{"formula": "Zr2CrPd", "sg": "P4/mmm", "xc": "r2SCAN", "modulus of rigidity (G) [GPa]": 45.9, "Young modulus [GPa]": 122, "Poisson's ratio": 0.32, "density [g/cm3]": 7.79, "B [GPa]": 115, "universal elastic anisotropy index": 0.42}
{"formula": "monoclinic Mg2ZnTe3", "sg": "Cc, #9", "xc": "r2SCAN+rVV10", "modulus of rigidity (G) [GPa]": 16.0, "Young modulus [GPa]": 42.6, "Poisson's ratio": 0.33, "density [g/cm3]": 4.35, "B [GPa]": 42.5, "universal elastic anisotropy index": 0.86}
{"formula": "hexagonal AlB2(10-11) deposited on cubic ZnGa2O4(110)", "xc": "r2SCAN+rVV10", "shortest film–substrate distance [Å]": 1.77, "dipole potential step across the interface [eV]": -0.45}
{"formula": "BaIrSi", "sg": "P4/nmm", "xc": "r2SCAN+rVV10", "Ba quadrupolar asymmetry parameter ηQ": 0.00, "Si quadrupolar asymmetry parameter ηQ": 0.00}